Computed values

formula  space group  case  functional  remark  result
NaBa4Bi3O12  Im-3m, No. 229  -  r²SCAN  -  number of electrons in occupied 5p states per Ba atom 5.9; occupied Ba 5p band centre relative to the VBM -10.63 eV; number of electrons in occupied 6s states per Bi atom 0.9; occupied Bi 6s band centre relative to the VBM -8.39 eV; number of electrons in occupied 6p states per Bi atom 1.1; occupied Bi 6p band centre relative to the VBM -3.69 eV
PdTa4S8  P63/mmc, No. 194  -  r²SCAN  -  ρλ along the worst axis 38.5 ×10⁻¹⁶ Ω m²; spin polarization P of the electric current -6 %
ZrAsS  Immm, No. 71  -  r²SCAN  -  elastic constant C44 59.8 GPa; elastic constant C55 82.4 GPa; elastic constant C66 55.1 GPa
V2SiO5  Fddd, No. 70  -  r2SCAN+U  -  V RMS displacement per axis at 298 K 0.063 Å; Si RMS displacement per axis at 298 K 0.060 Å; O RMS displacement per axis at 298 K 0.084 Å
AgGa2AsSe2  I-4m2, No. 119  for T = 300 K  r2SCAN+rVV10  -  a-axis lattice thermal conductivity 2.2 W/m·K; lattice thermal conductivity along the b axis 2.2 W/m·K; phonon thermal conductivity parallel to c 0.73 W/m·K
silicon-carbon-hydrogen glass (56 at.% Si, 36 at.% C and 8 at.% H, mass density 2.192 g cm⁻³)  -  -  r2SCAN with HSE06's shift  a learned potential made the glass; this method failed a lab check: refractive index  refractive index n at λ = 633 nm 2.947
Ru2Co3Ag  P4/mmm, No. 123  -  HSE06  doubtful: it relaxed to a cell whose proportions differ from the given one's by over 8%  isotropic aggregate VS 2.531 km/s; Debye characteristic temperature from elastic data 350.4 K
CaGeIn4S8  R3m, No. 160  -  SevenNet-0 (machine-learned potential)  -  lowest optical-branch frequency at the BZ center (negative for an imaginary mode) 36.99 cm-1
La5InTe8  I-4, No. 82  -  r2SCAN+rVV10  -  number of electrons in occupied 5s states per Te atom 1.7; occupied Te 5s band centre relative to the VBM -10.88 eV; number of electrons in occupied 5p states per Te atom 4.4; occupied Te 5p band centre relative to the VBM -2.51 eV
C16H20Br4CdN6O8  P-1, No. 2  -  r2SCAN+rVV10  -  G 9.5 GPa; Young's modulus E 24.9 GPa; Poisson coefficient 0.31; ρ_calc 2.35 g/cm3; hydrostatic bulk modulus 16.0 GPa; universal anisotropy 7.5
Ga2GeS  I-42d, No. 122  electrons  HSE06 + SOC  -  Seebeck coefficient (1e+18 cm⁻³ doping, 300 K) -201 μV/K; Seebeck coefficient (1e+19 cm⁻³ doping, 300 K) -67 μV/K; Seebeck coefficient (1e+20 cm⁻³ doping, 300 K) -74 μV/K
Sc4Pd15Sn  P4/mmm, No. 123  -  r²SCAN  -  total DOS at the Fermi energy calculated with SOC 0.49 per eV per atom